r2SCAN meta-GGA gives Cr2MnCo [F-43m] an energy above the hull (EAH) of 120 meV atom⁻¹, an atomization energy per atom of 3.71 eV per atom, a density of states at the Fermi energy of 0.78 per eV per atom, an unrenormalised electronic heat capacity coefficient of 7.40 mJ/(mol K²) and a mass per unit volume of 7.26 g/cc. r2SCAN meta-GGA predicts that La2IrCuSn4 [Amm2] has an energy above the hull (EAH) of 9 meV atom⁻¹, an atomization energy per atom of 4.68 eV per atom, a density of states at the Fermi energy of 0.37 per eV per atom, an unrenormalised electronic heat capacity coefficient of 7.04 mJ/(mol K²), a mass per unit volume of 8.44 g/cc and an energy of formation including the spin-orbit interaction of -0.682 eV per atom. r2SCAN meta-GGA gives hexagonal Mg14NiBi [P-6m2, no. 187] an energy above the hull (EAH) of 88 meV atom⁻¹, an atomization energy per atom of 1.92 eV per atom, a density of states at the Fermi energy of 0.41 per eV per atom, an unrenormalised electronic heat capacity coefficient of 15.4 mJ/(mol K²), a mass per unit volume of 2.92 g/cc and an energy of formation including the spin-orbit interaction of 0.020 eV per atom. r2SCAN+U gives Mn2TaO5 [Cmcm] an energy above the hull (EAH) of 88 meV atom⁻¹, a density of states at the Fermi energy of 0.31 per eV per atom, an unrenormalised electronic heat capacity coefficient of 5.84 mJ/(mol K²), a mass per unit volume of 6.04 g/cc and an energy of formation including the spin-orbit interaction of -2.500 eV per atom. r2SCAN meta-GGA gives orthorhombic Sr3Ag4Ge4 [Immm, no. 71] an energy above the hull (EAH) of 49 meV atom⁻¹, an atomization energy per atom of 3.36 eV per atom, a density of states at the Fermi energy of 0.39 per eV per atom, an unrenormalised electronic heat capacity coefficient of 10.1 mJ/(mol K²) and a mass per unit volume of 6.23 g/cc. r2SCAN meta-GGA predicts that hexagonal TaNi7 [P-6m2, no. 187] has an energy above the hull (EAH) of 80 meV atom⁻¹, an atomization energy per atom of 5.16 eV per atom, a density of states at the Fermi energy of 0.96 per eV per atom, an unrenormalised electronic heat capacity coefficient of 18.16 mJ/(mol K²), a mass per unit volume of 10.91 g/cc and an energy of formation including the spin-orbit interaction of -0.094 eV per atom. r2SCAN+rVV10 predicts that K2U2HfTe6 [C2/m] has an energy above the hull (EAH) of 35 meV atom⁻¹, an atomization energy per atom of 4.37 eV per atom, a density of states at the Fermi energy of 0.05 per eV per atom, an unrenormalised electronic heat capacity coefficient of 1.4 mJ/(mol K²), a mass per unit volume of 6.07 g/cc and an energy of formation including the spin-orbit interaction of -1.120 eV per atom. r2SCAN meta-GGA gives Zr2Co12B7 [P-6] an energy above the hull (EAH) of 89 meV atom⁻¹, an atomization energy per atom of 5.60 eV per atom, a density of states at the Fermi energy of 0.43 per eV per atom, an unrenormalised electronic heat capacity coefficient of 21.4 mJ/(mol K²) and a mass per unit volume of 8.09 g/cc. r2SCAN meta-GGA predicts that tetragonal CrMnRh4Ga2 [P4/mmm, no. 123] has an energy above the hull (EAH) of 0.0 meV atom⁻¹, an atomization energy per atom of 4.87 eV per atom, a density of states at the Fermi energy of 0.38 per eV per atom, an unrenormalised electronic heat capacity coefficient of 7.20 mJ/(mol K²) and a mass per unit volume of 10.02 g/cc. r2SCAN meta-GGA gives trigonal Y2Cu6Zn [P-3m1, no. 164] an energy above the hull (EAH) of 60 meV atom⁻¹, an atomization energy per atom of 3.86 eV per atom, a density of states at the Fermi energy of 0.49 per eV per atom, an unrenormalised electronic heat capacity coefficient of 10.35 mJ/(mol K²) and a mass per unit volume of 7.31 g/cc. r2SCAN meta-GGA gives PdZn5 [Pmmn] an energy above the hull (EAH) of 48 meV atom⁻¹, an atomization energy per atom of 2.14 eV per atom, a density of states at the Fermi energy of 0.23 per eV per atom, an unrenormalised electronic heat capacity coefficient of 3.24 mJ/(mol K²) and a mass per unit volume of 8.62 g/cc. r2SCAN meta-GGA predicts that rhombohedral Rb2LaZn3F12 [R-3m, no. 166] has an energy above the hull (EAH) of 47 meV atom⁻¹, an atomization energy per atom of 4.10 eV per atom, a density of states at the Fermi energy of 0.41 per eV per atom, an unrenormalised electronic heat capacity coefficient of 17.5 mJ/(mol K²) and a mass per unit volume of 4.47 g/cc. r2SCAN meta-GGA predicts that tetragonal La2MgPt3Sn4 [P-4m2, no. 115] has an energy above the hull (EAH) of 34 meV atom⁻¹, an atomization energy per atom of 4.88 eV per atom, a density of states at the Fermi energy of 0.36 per eV per atom, an unrenormalised electronic heat capacity coefficient of 8.5 mJ/(mol K²), a mass per unit volume of 9.74 g/cc and an energy of formation including the spin-orbit interaction of -0.898 eV per atom. r2SCAN meta-GGA predicts that orthorhombic V2MoMn3B4 [Amm2, no. 38] has an energy above the hull (EAH) of 34 meV atom⁻¹, an atomization energy per atom of 5.49 eV per atom, a density of states at the Fermi energy of 0.39 per eV per atom, an unrenormalised electronic heat capacity coefficient of 9.2 mJ/(mol K²) and a mass per unit volume of 6.93 g/cc. r2SCAN meta-GGA gives tetragonal Sc2MnAuC [P4/mmm, no. 123] an energy above the hull (EAH) of 0.0 meV atom⁻¹, an atomization energy per atom of 5.15 eV per atom, a density of states at the Fermi energy of 0.33 per eV per atom, an unrenormalised electronic heat capacity coefficient of 3.85 mJ/(mol K²), a mass per unit volume of 7.35 g/cc and an energy of formation including the spin-orbit interaction of -0.700 eV per atom. r2SCAN meta-GGA gives tetragonal Zr2MoCo [P4/mmm, no. 123] an energy above the hull (EAH) of 92 meV atom⁻¹, an atomization energy per atom of 5.55 eV per atom, a density of states at the Fermi energy of 0.78 per eV per atom, an unrenormalised electronic heat capacity coefficient of 7.32 mJ/(mol K²) and a mass per unit volume of 7.97 g/cc. r2SCAN meta-GGA gives tetragonal TiNb2Ir [P4_2/mmc, no. 131] an energy above the hull (EAH) of 0.0 meV atom⁻¹, an atomization energy per atom of 6.72 eV per atom, a density of states at the Fermi energy of 0.55 per eV per atom, an unrenormalised electronic heat capacity coefficient of 5.16 mJ/(mol K²), a mass per unit volume of 10.64 g/cc and an energy of formation including the spin-orbit interaction of -0.565 eV per atom. r2SCAN meta-GGA gives tetragonal VMoRh [P4/nmm, no. 129] an energy above the hull (EAH) of 48 meV atom⁻¹, an atomization energy per atom of 5.49 eV per atom, a density of states at the Fermi energy of 0.54 per eV per atom, an unrenormalised electronic heat capacity coefficient of 3.81 mJ/(mol K²) and a mass per unit volume of 9.64 g/cc. r2SCAN meta-GGA gives LaIr2SnSb [P4/nmm] an energy above the hull (EAH) of 0.0 meV atom⁻¹, an atomization energy per atom of 5.53 eV per atom, a density of states at the Fermi energy of 0.49 per eV per atom, an unrenormalised electronic heat capacity coefficient of 5.75 mJ/(mol K²), a mass per unit volume of 11.69 g/cc and an energy of formation including the spin-orbit interaction of -0.721 eV per atom. r2SCAN meta-GGA gives orthorhombic SrNiSnAs [Cmcm, no. 63] an energy above the hull (EAH) of 80 meV atom⁻¹, an atomization energy per atom of 3.82 eV per atom, a density of states at the Fermi energy of 0.51 per eV per atom, an unrenormalised electronic heat capacity coefficient of 4.80 mJ/(mol K²), a mass per unit volume of 6.43 g/cc and an energy of formation including the spin-orbit interaction of -0.679 eV per atom. r2SCAN+rVV10 predicts that monoclinic Zr2BiTe [P2_1/c, no. 14] has an energy above the hull (EAH) of 60 meV atom⁻¹, an atomization energy per atom of 4.98 eV per atom, a density of states at the Fermi energy of 0.62 per eV per atom, an unrenormalised electronic heat capacity coefficient of 5.80 mJ/(mol K²), a mass per unit volume of 8.50 g/cc and an energy of formation including the spin-orbit interaction of -0.717 eV per atom. r2SCAN meta-GGA gives NiIrAs6 [C2/m] an energy above the hull (EAH) of 40 meV atom⁻¹, an atomization energy per atom of 3.94 eV per atom, a density of states at the Fermi energy of 0.38 per eV per atom, an unrenormalised electronic heat capacity coefficient of 7.28 mJ/(mol K²), a mass per unit volume of 7.75 g/cc and an energy of formation including the spin-orbit interaction of -0.310 eV per atom. r2SCAN meta-GGA gives Sc3Zn4Sn2 [C2/m] an energy above the hull (EAH) of 12 meV atom⁻¹, an atomization energy per atom of 3.19 eV per atom, a density of states at the Fermi energy of 0.47 per eV per atom, an unrenormalised electronic heat capacity coefficient of 9.99 mJ/(mol K²), a mass per unit volume of 6.15 g/cc and an energy of formation including the spin-orbit interaction of -0.473 eV per atom. r2SCAN meta-GGA predicts that WPd2Cu [P4/mmm] has an energy above the hull (EAH) of 60 meV atom⁻¹, an atomization energy per atom of 5.05 eV per atom, a density of states at the Fermi energy of 0.46 per eV per atom, an unrenormalised electronic heat capacity coefficient of 4.36 mJ/(mol K²), a mass per unit volume of 13.5 g/cc and an energy of formation including the spin-orbit interaction of -0.023 eV per atom.